DFT results

InBiRa₂O₅ (Cc) by r²SCAN => magnetization M 0.0 Bohr magnetons per atom
PbSrBa (Pnma) by HSE06 => magnetization M 0.0 Bohr magnetons per atom
fluorite-type HoH₂ by r²SCAN (remark: 4f moments left out) => magnetization M 0.0 Bohr magnetons per atom
Nb₂Zr₃Ge₃ (P6₃/mcm) by r²SCAN => magnetization M 0.0 Bohr magnetons per atom
CaGeAsBr3 (P3m1) by r2SCAN+rVV10 => magnetization M 0.0 Bohr magnetons per atom
Zn₉Th₂La (R3̄m) by r²SCAN => magnetization M 0.0 Bohr magnetons per atom
Hf₆O₉N₂ (Cm) by GGA-PBE => magnetization M 0.0 Bohr magnetons per atom
PuB (I4/mmm) by GGA-PBE => magnetization M 0.0 Bohr magnetons per atom
PtCaN (Pmmm) by r2SCAN+rVV10 => magnetization M 0.0 Bohr magnetons per atom
AuYSi (P6₃/mmc) by r²SCAN => magnetization M 0.0 Bohr magnetons per atom
NiLaSiN (P4/nmm) by r²SCAN => magnetization M 0.0 Bohr magnetons per atom
Rb4Pb2Hf3O7 (P-1) by r²SCAN => magnetization M 0.0 Bohr magnetons per atom
Pt₄Tc₃B₅ (P6̄m2) by r²SCAN => magnetization M 0.0 Bohr magnetons per atom
Cs2SrI2Cl2 (I4/mmm) by r2SCAN+rVV10 => magnetization M 0.0 Bohr magnetons per atom
AgLiBr₂ (I4̄2d) by r2SCAN+rVV10 => magnetization M 0.0 Bohr magnetons per atom
TlI (Fm-3m) by HSEsol => magnetization M 0.0 Bohr magnetons per atom
NbLi₄S₂Cl₃ (P6₃/mmc) by r2SCAN+rVV10 => magnetization M 0.0 Bohr magnetons per atom
Nb₂S₉ (C2) by HSEsol => magnetization M 0.0 Bohr magnetons per atom
BaPdPbBi (Cmcm) by r2SCAN+rVV10 => magnetization M 0.0 Bohr magnetons per atom
NaV2F6 (P-31c) by r2SCAN+U => magnetization M 0.6 Bohr magnetons per atom
cerussite (PbCO₃) (Pnma) by GGA-PBE => magnetization M 0.0 Bohr magnetons per atom
BaLiBO₃ (P2₁/c) by r²SCAN => magnetization M 0.0 Bohr magnetons per atom
CeB₂C₂ (P4/mbm) by r²SCAN => magnetization M 0.0 Bohr magnetons per atom
Zr₃UC₄ (I4/mmm) by r²SCAN => magnetization M 0.0 Bohr magnetons per atom